First-principles data

rutile CrO2
functional: GGA-PBE
spin moment at the Cr site: 1.75 Bohr magnetons